First-principles data

| compound | symmetry | theory | remark | result |
|---|---|---|---|---|
| Tm3Mg4Ag2 | P-62m | GGA-PBE | 4f moments left out | total spin moment 0.00 μB/formula unit |
| rhombohedral GST427 | - | r²SCAN+rVV10 | - | magnetic moment 0.00 μB/formula unit |
| CsRbFe2F8 | P4/nmm | PBE+U | - | magnetic moment 0.00 μB per formula unit |
| MgHg2Cd8RhS12 | P1 | r²SCAN+rVV10 | - | net moment 0.00 μB/formula unit |
| titanium disulphide | Immm | GGA-PBE | - | magnetic moment 0.00 μB/formula unit |
| wurtzite lithium chloride | - | HSE | - | total magnetic moment 0.00 μB/formula unit |
| Th2ZrS6 | P-62m | r²SCAN+rVV10 | - | net moment 0.00 μB/formula unit |
| sodium lithium carbonate | C2/m | r²SCAN | - | magnetic moment 0.00 μB per formula unit |